Computed values

r2SCAN+rVV10 with HSE06 band edges run on monolayer CdBr2 stacked on monolayer PtTeS finished: Ec(CdBr2) - Ec(PtTeS) = 1.73 eV
HSE06 run on HfZrO4 (space group Pc), Al replacing Zr (Al_Zr), ordered alloy (remark: shallow levels aren't counted) finished: minimum stable charge = -1 e
r2SCAN run on InAlO3 (space group P63/mmc) finished: E_form = -2.5 eV per atom
HSE06 run on zinc-blende GaAs (space group F-43m), Ga vacancy defect complexed with Zn replacing Ga (Vac_Ga–Zn_Ga) (remark: the host may rearrange around Zn_Ga–v_Ga(-1); Zn_Ga–v_Ga can rearrange into a lower defect) finished: ε(2-/-) − Ev = 0.49 eV, Ec − ε(2-/-) = 0.86 eV